Within r²SCAN, Rb4Pd (P-3m1) is found to have a net moment of 0.00 μB/formula unit.
Na4MgWO6 (Fdd2) was studied in r2SCAN+rVV10, where its net moment per formula unit equals 0.00 μB.
Within MS2, Cu3Co3O8 (R-3m) is found to have a total spin moment of 0.13 μB per formula unit.
Within r2SCAN+rVV10, Ba2AuO2I (I4/mmm) is found to have a magnetic moment per formula unit of 0.00 μB.
Within GGA-PBE, Ni2CoTe2 (P21/m) is found to have a magnetic moment per formula unit of 1.28 μB.
Within GGA-PBE, MnNiAl (P63/mmc) is found to have a magnetic moment of 3.25 μB per formula unit.
Ag2SeS4 (P1) was studied in r²SCAN, where its net moment equals 0.00 μB/formula unit.
Within GGA-PBE, YPdPb (F-43m) is found to have a total magnetic moment of 0.00 μB per formula unit.
Ta2Te2O11 (P21/c) was studied in r²SCAN, where its magnetic moment per formula unit equals 0.00 μB.
TaCoIrAl (Pmmm) was studied in GGA-PBEsol (remark: another spin order may be lower), where its magnetic moment equals 0.55 μB/formula unit.
HfTi2CrC4 (C2/m) was studied in r2SCAN+rVV10 (remark: another spin order may be lower), where its total spin moment per formula unit equals 1.85 μB.
Cr4Si3 (C2/m) was studied in r²SCAN, where its magnetic moment equals 2.71 μB per formula unit.
Within r²SCAN, SmNb2N4 (Cmcm) (remark: 4f moments left out) is found to have a net magnetic moment of 0.00 μB/formula unit.
CsCl-type caesium fluoride (Pm-3m) was studied in GGA-PBE, where its magnetic moment equals 0.00 μB per formula unit.
V9CrO15F5 (Amm2) was studied in PBE+U (remark: another spin order may be lower), where its magnetic moment per formula unit equals 15.99 μB.
Within r²SCAN, ZrGeTe (P4/nmm) is found to have a total spin moment of 0.00 μB/formula unit.
Within r²SCAN, TiFeGe (P-62m) is found to have a net moment of 0.00 μB/formula unit.
NaCuTiS3 (Pnma) was studied in r2SCAN+rVV10, where its net moment equals 0.00 μB/formula unit.
Within r2SCAN+rVV10, Sb2TeSe2 (R-3m) is found to have a magnetic moment of 0.00 μB/formula unit.
Within r2SCAN+rVV10, Cs3OCl (Pnma) is found to have a net magnetic moment of 0.00 μB/formula unit.
LaNi2As2 (Pnma) was studied in r²SCAN, where its net magnetisation per formula unit equals 0.00 μ_B.
Ba5Sn2 (Ibam) was studied in r²SCAN, where its magnetic moment equals 0.00 μB per formula unit.
Within r2SCANh, Sr2AlSbO6 (Fm-3m) is found to have a total magnetic moment per formula unit of 0.00 μB.
Within GGA-PBEsol, FeRhNi2 (R-3m) (remark: doubtful; another spin order may be lower) is found to have a magnetic moment per formula unit of 4.61 μB.
MgTi4N2 (R3m) was studied in r²SCAN, where its total magnetic moment equals 0.00 μB/formula unit.
Within GGA-PBE, TiMo2CrB4 (Amm2) is found to have a total spin moment per formula unit of 0.46 μB.
Rb7Mn2I11 (C2/c) was studied in r2SCAN+U (remark: the magnetic order is undecided), where its net magnetisation per formula unit equals 0.00 μ_B.
CsK4Br5 (I4/mmm) was studied in r2SCAN+rVV10, where its total spin moment per formula unit equals 0.00 μB.
Within r2SCAN+rVV10, LaBi5O9 (Cm) is found to have a net moment per formula unit of 0.00 μB.
MnFeCr4S8 (F-43m) was studied in GGA-PBE (remark: not the ground state), where its net magnetic moment equals 20.65 μB per formula unit.
Within r²SCAN, Ca2AsSe (R-3m) (remark: the magnetic order is undecided) is found to have a net magnetisation per formula unit of 0.4 μ_B.
Ta63SbN64 (Fm-3m) was studied in r²SCAN, where its total magnetic moment equals 0.00 μB per formula unit.